DFT (r2SCAN) predicts that Nb$_{3}$Si(100) surface in I-4, tetragonal (outermost layer Nb, subsurface Si) has a work function Φ of 3.9 eV.
PBEsol+DMFT predicts that CuFe in Cmmm, orthorhombic has a long-time d-shell moment in the paramagnet (maximum over sites) of 2.029 Bohr magnetons and a largest equal-time local magnetic moment of any d shell of 2.457 Bohr magnetons.
DFT (r2SCAN) gives Rb4Be3O5 in C2/c a mean Bader charge on rubidium atoms of 0.83 e, a mean Bader charge on beryllium atoms of 1.73 e and a mean Bader charge on oxygen atoms of -1.70 e.
hybrid DFT (HSE06) gives beryllium hypophosphite in P4$_{1}$2$_{1}$2, tetragonal a calculated lowest direct bandgap of 7.52 eV and a calculated energy gap including spin-orbit interaction of 7.52 eV.